Calculated properties

Crystal, Symmetry, Method, Result
rhombohedral Ti3VSb2(PO4)6, "R3, no. 146", r2SCAN+U, electron mass (along c) 40 m_e
monoclinic Tl2Se3, "C2/c, no. 15", r2SCAN+rVV10, electron mass (at 20° from [101]) 0.14 m_e; electron mass (at 11° from [10−1]) 0.24 m_e; electron mass (along b) 0.46 m_e
orthorhombic NaFeBr3, "Ama2, no. 40", r2SCAN+U+rVV10, electron mass (along a) 12 m_e; electron mass (along b) 26 m_e
triclinic Li2AgNiF6, "P1, no. 1", r2SCAN+U, electron mass (at 4° from c) 1.7 m_e; electron mass (at 12° from a) 5.1 m_e
monoclinic C8H8CdN4S2, "C2/c, no. 15", r2SCAN+rVV10, electron mass (at 11° from [101]) 0.81 m_e; electron mass (along b) 2.7 m_e; electron mass (at 2° from [10−1]) 2.8 m_e
rhombohedral Tl2InBr3, "R-3c, no. 167", r2SCAN+rVV10, electron mass (in the ab plane) 0.40 m_e; electron mass (along c) 0.27 m_e
tetragonal Cs2TlBiO4, "I-4, no. 82", r2SCAN meta-GGA, electron mass (in the ab plane) 0.77 m_e; electron mass (along c) 4.4 m_e
La2MgZnSe5, Cmc21, r2SCAN meta-GGA, electron mass (along a) 0.56 m_e; electron mass (along c) 0.84 m_e; electron mass (along b) 1.9 m_e
tetragonal C24H20BRb, "I-42m, no. 121", r2SCAN+rVV10, electron mass (in the ab plane) 3.6 m_e; electron mass (along c) 2.4 m_e
tetragonal YPaN2Te, "I4mm, no. 107", r2SCAN meta-GGA, electron mass (in the ab plane) 3.1 m_e; electron mass (along c) 1.7 m_e
orthorhombic LaAuO2, "Immm, no. 71", r2SCAN meta-GGA, electron mass (along a) 0.30 m_e; electron mass (along b) 0.67 m_e; electron mass (along c) 8.5 m_e
monoclinic RbBiAuCl6, "C2, no. 5", r2SCAN+rVV10, electron mass (along b) 8.2 m_e; electron mass (at 16° from [101]) 12 m_e; electron mass (at 12° from [10−1]) 27 m_e
orthorhombic Mg14NiMnO16, "Pmmm, no. 47", r2SCAN+U, electron mass (along c) 48 m_e
monoclinic FeF4, "P21/c, no. 14", r2SCAN+U+rVV10, electron mass (at 2° from c) 2.4 m_e; electron mass (along b) 2.8 m_e; electron mass (at 2° from the normal to the bc plane) 13 m_e
SrAu2(SO4)4, C2/m, r2SCAN meta-GGA, electron mass (at 16° from [101]) 12 m_e; electron mass (along b) 18 m_e
TlCuCoCl4, I-4, r2SCAN+U+rVV10, electron mass (in the ab plane) 14 m_e; electron mass (along c) 29 m_e
triclinic CsCeSn2Br8, "P-1, no. 2", r2SCAN+U, electron mass (along [1−10]) 10 m_e
triclinic C24H30N8O6S2, "P-1, no. 2", r2SCAN+rVV10, electron mass (at 5° from a) 6.0 m_e; electron mass (at 3° from b) 26 m_e
monoclinic KAgPuBr5, "C2/c, no. 15", r2SCAN+rVV10, electron mass (along c) 6.3 m_e
monoclinic Rb2CO3, "P21/c, no. 14", r2SCAN meta-GGA, electron mass (at 10° from the normal to the ab plane) 0.53 m_e; electron mass (along b) 0.60 m_e; electron mass (at 10° from a) 0.61 m_e
orthorhombic Li2SbBS4, "Pmn21, no. 31", r2SCAN meta-GGA, electron mass (along b) 0.31 m_e; electron mass (along c) 0.59 m_e; electron mass (along a) 0.67 m_e
Li3GaF6, Pna21, r2SCAN meta-GGA, electron mass (along b) 0.73 m_e; electron mass (along c) 0.73 m_e; electron mass (along a) 0.81 m_e
carlfriesite (CaTe3O8), -, r2SCAN meta-GGA, electron mass (at 10° from the normal to the bc plane) 0.33 m_e; electron mass (at 10° from c) 0.79 m_e; electron mass (along b) 0.98 m_e
monoclinic SrLu2F8, "C2/m, no. 12", r2SCAN meta-GGA, electron mass (normal to the ab plane) 0.62 m_e; electron mass (along a) 0.67 m_e; electron mass (along b) 0.70 m_e